Calculated properties

PBEsol predicts that epsilon-Ti₂N [P4₂/mnm] has a conventional cell volume of 72.22 Å³ and a number of atoms in the cell of 6.
HSE06 gives BaS [P6₃/mmc] a volume of the conventional unit cell of 129.2 Å³, a number of atoms in the cell of 4 and a volume per atom of 32.31 Å³.
PBEsol predicts that SrS₂ [I4/mcm] has a unit-cell volume (12 atoms) of 277.3 Å³.
r²SCAN+rVV10 predicts that InS [P6̄m2] has a conventional cell volume of 210.5 Å³ and a number of formula units Z of 4.
r²SCAN+D4 gives Ag₁₀Si₄O₁₃ [P1̄] a unit cell volume of 722.5 Å³, a number of atoms in the cell of 54 and a volume per atom of 13.38 Å³.
MS2 gives AlBr₃ [P2₁/c] (remark: it relaxed far from the starting structure) a unit cell volume (Z = 4) of 664.5 Å³ and a volume per atom of 41.53 Å³.
r2SCAN predicts that NaMgNiIO6 [P312] has a cell volume (Z = 1) of 123.1 Å³.
r²SCAN+U gives Cr₃Y₂O₁₂ [C222] a volume of the unit cell (Z = 2) of 563.0 Å³.
SCAN0 predicts that PtCeSi [P6₃/mmc] has a unit cell volume (Z = 2) of 117.4 Å³.
LDA gives Nb₂TaTi₃C₆ [P6̄m2] a unit cell volume of 134.8 Å³ and a number of atoms in the cell of 12.
GFN1-xTB (tight binding) predicts that In2PAs [P3m1] (remark: doubtful: it relaxed to a cell whose proportions differ from the given one's by over 8%) has a cell volume of 318.3 Å³ and a number of formula units Z of 4.
PBE predicts that Al₂NdSi₂ [P3̄m1] has a volume of the conventional unit cell (5 atoms) of 105.8 Å³.
PBEsol gives CSi4 [Imm2] a cell volume V (Z = 4) of 309.0 Å³.
rSCAN gives GaNaGe [P6₃/mmc] a cell volume (Z = 2) of 142.0 Å³ and a volume per atom of 23.67 Å³.
r2SCAN gives Pb₂Na₅H [Immm] a unit cell volume (16 atoms) of 439.7 Å³ and a volume per atom of 27.48 Å³.
PET-OMAD-S (machine-learned potential) predicts that CsKMgSe2 [I-4m2] has a conventional cell volume (Z = 2) of 337.8 Å³.
r2SCAN predicts that Si₂P₂S [P4₂/mnm] has a unit cell volume (Z = 4) of 469.8 Å³.
PBEsol gives V3BC3 [Imm2] a unit cell volume of 109.2 Å³ and a number of atoms in the cell of 14.
r2SCAN predicts that LuMoP₃O₁₂ [R3c] has a unit cell volume (hexagonal axes) of 1520 Å³ and a number of formula units Z of 6.
PBEsol gives Ba2Au5SbAs2 [P-4m2] a cell volume V of 245.9 Å³ and a number of formula units Z of 1.
HSE06 predicts that Ta₅TiGe₃ [R3] has a unit cell volume (hexagonal axes, 27 atoms) of 482.5 Å³.
HISS gives Zn₂Ca₂SrBaN₄ [Amm2] a volume of the unit cell of 371.6 Å³ and a number of formula units Z of 2.
HSE06 predicts that Zn₂Cd₃MgTe₃Se₃ [Cm] has a unit cell volume of 710.9 Å³ and a number of formula units Z of 2.
r²SCAN+rVV10 predicts that Bi₆NiI [C2/m] has a volume of the conventional unit cell (Z = 4) of 1074 Å³.
r2SCAN predicts that Ga₃CuPt₄La₂ [P4̄m2] has a cell volume V of 191.2 Å³ and a number of formula units Z of 1.
r2SCAN predicts that tetragonal LaC₂ has a unit cell volume (Z = 2) of 102.8 Å³ and a volume per atom of 17.13 Å³.
PBE gives Pb3Cd2Te5 [C2/m] a volume of the conventional unit cell (Z = 2) of 656.9 Å³ and a volume per atom of 32.85 Å³.
PET-OMat-S (machine-learned potential) gives fluorite-type CuAl₂ [Fm3̄m] a conventional cell volume (Z = 4) of 192.3 Å³.
r2SCAN gives rutile-type CaBr₂ a unit cell volume (Z = 2) of 202.7 Å³.
MACE-MPA-0 (machine-learned potential) gives FeAgS₂ [P6₃/mmc] a unit cell volume (Z = 2) of 136.8 Å³ and a volume per atom of 17.10 Å³.
PBEsol gives ScTiSnN [P-6m2] a volume of the unit cell of 121.4 Å³, a number of formula units Z of 2 and a volume per atom of 15.18 Å³.
r²SCAN+U gives CuLiO₂ [C2/c] a volume of the unit cell (160 atoms) of 1458 Å³.